Calculated properties

When cubic CdS [F-43m, no. 216] is calculated with PBEsol+D3(BJ), the volume of the unit cell (8 atoms) is 192.9 Å³.
When orthorhombic Co2Ge2Hf [Fmmm, no. 69] is calculated with HSE06, the volume of the unit cell is 281.6 Å³ and the number of atoms in the cell is 20.
We ran r2SCAN on orthorhombic KLaO6Re2 [Pmma, no. 51] and found that its volume of the unit cell (20 atoms) is 250.6 Å³ and its volume per atom is 12.53 Å³.
We ran r2SCAN on Ni2(PO4)F [Cc] and found that its volume of the unit cell is 677.1 Å³ and its number of formula units Z is 8.
We ran PBE+D3(BJ) on monoclinic ordered Ga2S1.5Se1.5 [P2/m, no. 10] and found that its volume of the unit cell is 204.7 Å³ and its number of atoms in the cell is 10.
We ran PET-MAD-S 1.6 (machine-learned potential) on L12 LaPd3 and found that its volume of the unit cell is 73.98 Å³ and its number of formula units Z is 1.
When LaRhGe [Pnma] is calculated with r2SCAN, the volume of the unit cell is 245.0 Å³ and the number of formula units Z is 4.
When Be3P2 [P42/nmc] is calculated with r2SCAN, the volume of the unit cell (10 atoms) is 131.8 Å³.
We ran r2SCAN on TiNi [P4/nmm] and found that its volume of the unit cell (Z = 2) is 53.77 Å³.
We ran PBEsol on rhombohedral Se8Sn3Zn5 [R-3m, no. 166] and found that its volume of the unit cell (hexagonal axes, Z = 3) is 1015 Å³.
When tetragonal Cs2F5Zn [P4/mmm, no. 123] is calculated with r2SCAN+SOC, the volume of the unit cell is 170.7 Å³ and the number of formula units Z is 1.
We ran SevenNet-0+D3(BJ) (machine-learned potential) on Cu2ZnSiO4 [C2/m] and found that its volume of the unit cell (16 atoms) is 168.2 Å³.
When orthorhombic In3NiY2 [Pmm2, no. 25] is calculated with r2SCAN, the volume of the unit cell is 139.7 Å³ and the number of formula units Z is 1.
We ran r2SCAN on cubic BaCuGa [P213, no. 198] and found that its volume of the unit cell (12 atoms) is 307.8 Å³.
When hexagonal As4C2CdGe [P-6m2, no. 187] is calculated with PBEsol, the volume of the unit cell is 131.5 Å³ and the number of atoms in the cell is 8.
When monoclinic BiBrLa4O4 [C2/c, no. 15] is calculated with r2SCAN, the volume of the unit cell (Z = 4) is 898.0 Å³ and the volume per atom is 22.45 Å³.
We ran r2SCAN on monoclinic Co5MnPt6 [P2/m, no. 10] and found that its volume of the unit cell (Z = 1) is 164.0 Å³.
When hexagonal MnTe [P63/mmc, no. 194] is calculated with SevenNet-l3i5 (machine-learned potential) (remark: doubtful: it relaxed to a cell whose proportions differ from the given one's by over 8%), the volume of the unit cell is 91.30 Å³ and the number of atoms in the cell is 4.
When tetragonal Ga2LaPt2 [P4/nmm, no. 129] is calculated with r2SCAN, the volume of the unit cell (10 atoms) is 195.3 Å³.
When tetragonal Al4As2PSb [P-42m, no. 111] is calculated with r2SCAN, the volume of the unit cell is 190.2 Å³ and the number of formula units Z is 1.
When hexagonal CdGaNd [P63mc, no. 186] is calculated with r2SCAN, the volume of the unit cell is 144.4 Å³ and the number of formula units Z is 2.
When orthorhombic GeO4Zr [Pmmm, no. 47] is calculated with PBEsol, the volume of the unit cell (Z = 2) is 135.1 Å³ and the volume per atom is 11.26 Å³.
When tetragonal S4SrZn3 [I-42m, no. 121] is calculated with r2SCAN+rVV10, the volume of the unit cell (Z = 2) is 333.4 Å³.
When NbN [P63mc] is calculated with PBE, the volume of the unit cell is 52.85 Å³, the number of formula units Z is 2 and the volume per atom is 13.21 Å³.
When hexagonal BeLu2P2S [P-6m2, no. 187] is calculated with PET-MAD-S 1.6+D3(BJ) (machine-learned potential), the volume of the unit cell (6 atoms) is 137.1 Å³ and the volume per atom is 22.86 Å³.
When orthorhombic Cs2MgSi [Cmcm, no. 63] is calculated with PET-OMat-S (machine-learned potential), the volume of the unit cell (16 atoms) is 686.8 Å³.
We ran r2SCAN on Na2BaMo2O8 [C2/c] and found that its volume of the unit cell is 995.8 Å³ and its number of formula units Z is 4.
We ran r2SCAN on orthorhombic Ag4As4Ba3 [Immm, no. 71] and found that its volume of the unit cell is 547.8 Å³ and its number of formula units Z is 2.
When rhombohedral Mo3NbZr2 [R-3m, no. 166] is calculated with LDA, the volume of the unit cell (hexagonal axes, 18 atoms) is 323.0 Å³.
When La2CoSn [R3m] is calculated with LDA, the volume of the unit cell (hexagonal axes) is 292.2 Å³, the number of formula units Z is 3 and the volume per atom is 24.35 Å³.
When rhombohedral As2S2Te [R-3m, no. 166] is calculated with r2SCAN+rVV10, the volume of the unit cell (hexagonal axes, 15 atoms) is 342.9 Å³.
When cubic InMgPtZn [F-43m, no. 216] is calculated with rSCAN, the volume of the unit cell (16 atoms) is 273.9 Å³ and the volume per atom is 17.12 Å³.